compound	space group	method	energy of mixing from Co3Ga4 and Co3Al4 in the R-3m structure [meV/atom]
monoclinic Co₆Al₃Ga₅	Pm	MACE-MPA-0 (machine-learned potential)	0.462